Calculated properties

With BEEF-vdW, we obtain for Ca2P2O7 [C2/m] a volume of the unit cell (Z = 2) of 298.5 Å³.
With r2SCAN meta-GGA, we obtain for Y3Ir4Ge13 [Pm-3n] a cell volume (Z = 2) of 726.0 Å³.
Calculations on AlRuTa [No. 107] with DFT-LDA yield a unit cell volume (Z = 2) of 88.20 Å³.
With r2SCAN meta-GGA, we obtain for Fe₄Sr₂GeP₃ [No. 38] a volume of the unit cell of 332.2 Å³ and a number of atoms in the cell of 20.
With SevenNet-l3i5 (machine-learned potential), we obtain for Sn₂MgO₃ [No. 11] a unit cell volume of 233.8 Å³ and a number of formula units Z of 2.
Calculations on GaInP₂ [No. 156] with DFT-LDA yield a volume of the unit cell of 89.02 Å³ and a number of formula units Z of 1.
Calculations on Mg2PbHg2Te5 [R3m] with r2SCAN meta-GGA yield a volume of the conventional unit cell (hexagonal axes, 30 atoms) of 1108 Å³ and a volume per atom of 36.92 Å³.
With r2SCAN meta-GGA, we obtain for Ni9Si [P-1] a volume of the conventional unit cell (10 atoms) of 104.8 Å³.